Computed values

DFT (LDA) predicts that neptunium nickel silicide (NpNi₂Si₂) (I4/mmm, No. 139) (remark: not the ground state) has an electronic density of states near the Fermi level (within about 0.2 eV) of 2.026 states/eV per atom, a spin polarisation of the electronic states near the Fermi level of 59.54 % and a maximum spin magnetic moment on a single atom of 3.071 Bohr magnetons.
DFT (r2SCAN) predicts that intermetallic FeNiIrZn (I4̄m2, No. 119) has an incompressibility of 208 GPa.
DFT (r2SCAN) predicts that strontium gallium sulfide (Sr₂Ga₂S₅) (Pbca, No. 61) has a root-mean-square displacement of strontium atoms along a at 298 K of 0.101 Å, an rms vibrational amplitude of Sr in the b direction at 298 K of 0.124 Å, a u_rms of Sr along c at 298 K of 0.106 Å, a root-mean-square displacement of gallium atoms along a at 298 K of 0.100 Å, an rms vibrational amplitude of Ga in the b direction at 298 K of 0.096 Å and a u_rms of Ga along c at 298 K of 0.096 Å.
r2SCAN+rVV10 gives C₁₃H₁₃N₃O₅ (P1̄, No. 2) a volume of 9.2 Å³/atom.
DFT (r2SCAN) gives intermetallic Ca₃Mg₂Al (Cmmm, No. 65) an average Bader volume per Ca atom of 17.1 Å³, an average Bader volume per Mg atom of 38.2 Å³ and an average Bader volume per Al atom of 47.0 Å³.
MACE-MPA-0 (machine-learned potential) predicts that intermetallic Ni₃HgAlGa (Pmmm, No. 47) (+0.5% biaxial strain in the (001) plane) has a volume of 13.4 Å³/atom.
GAM gives lead bismuth indium sulfide (Pb₂BiInS₅) (Cmc2₁, No. 36) (remark: doubtful: it relaxed to a cell whose proportions differ from the given one's by over 8%) a directional harmonic mean hole mass ⟨1/m_h*⟩⁻¹ of 1.219 m_0.
DFT (r2SCAN) gives Pb₂Fr₂Ge₂O₇ (P3̄m1, No. 164) a Ge quadrupolar coupling constant C_Q (absolute value) of 38.2 MHz and a highest Ge NQR frequency of 6.37 MHz.